compound; functional; remark; pressure (p) [GPa]
amorphous Si54N46 at 2.952 g/cm³; r²SCAN+rVV10; a learned potential made the glass; 1.6